Calculated properties

Calculations on Bi8Zn16V7SbO48 (P1) with r2SCAN meta-GGA yield a conventional cell volume (Z = 1) of 1046 Å³. With r²SCAN+rVV10, we obtain for α-Co<sub>2</sub>Si a conventional cell volume of 124.3 Å³ and a number of atoms in the cell of 12. With r2SCAN meta-GGA, we obtain for Ni4GeAs (Pnma) a conventional cell volume of 286.6 Å³ and a number of formula units Z of 4. Calculations on MgRhPdZn (No. 216) with r²SCAN+SOC yield a conventional cell volume (16 atoms) of 227.1 Å³ and a volume per atom of 14.19 Å³. Calculations on ordered Cd<sub>0.25</sub>Hg<sub>0.25</sub>Zn<sub>0.5</sub>S (No. 40) with Stillinger-Weber (force field) yield a conventional cell volume (32 atoms) of 712.2 Å³. With optB88-vdW, we obtain for IrCoSi<sub>2</sub> (No. 31) a conventional cell volume (Z = 2) of 106.1 Å³. Calculations on AgZnCdTlS<sub>4</sub> (No. 82) with HSE06 hybrid DFT yield a conventional cell volume (16 atoms) of 385.1 Å³. With RPBE+D3, we obtain for hexagonal close-packed Mg a conventional cell volume of 46.83 Å³, a number of atoms in the cell of 2 and a volume per atom of 23.41 Å³. Calculations on Fe2BSb (P21) with SevenNet-l3i5 (machine-learned potential) yield a conventional cell volume of 111.8 Å³ and a number of atoms in the cell of 8. With r²SCAN+rVV10, we obtain for CuSe<sub>3</sub>Br (No. 53) a conventional cell volume of 497.4 Å³ and a number of formula units Z of 4. Calculations on α-LiAlO<sub>2</sub> (No. 166) with PET-OMat-S (machine-learned potential) yield a conventional cell volume (hexagonal axes, Z = 3) of 99.06 Å³. Calculations on Mn<sub>2</sub>AlSi (No. 123) with DFT (PBEsol) yield a conventional cell volume of 46.09 Å³ and a number of formula units Z of 1. With HSE06 hybrid DFT, we obtain for B1 MgSe a conventional cell volume (8 atoms) of 163.5 Å³. With PBE+U, we obtain for Cs<sub>2</sub>RbMnF<sub>6</sub> (No. 139) a conventional cell volume (Z = 2) of 414.8 Å³ and a volume per atom of 20.74 Å³. With r2SCAN meta-GGA, we obtain for HfTaB<sub>4</sub> (No. 191) a conventional cell volume of 56.76 Å³, a number of formula units Z of 1 and a volume per atom of 9.460 Å³. Calculations on HfZrN<sub>2</sub> (No. 5) with DFT (PBEsol) yield a conventional cell volume of 370.1 Å³, a number of formula units Z of 8 and a volume per atom of 11.57 Å³.